V4Ru3Pt2 [C2/m] | r²SCAN | spin-wave bandwidth: 258 meV
FeMo2 [I4/mcm] | r²SCAN | spin-wave bandwidth: 273 meV
Zr3Fe2Zn3 [P-62m] | r²SCAN | spin-wave bandwidth: 594 meV
Ca2VO4 [Pbam] | r2SCAN+U | spin-wave bandwidth: 58 meV
AuFeTe4 [C2/m] | r²SCAN | spin-wave bandwidth: 131 meV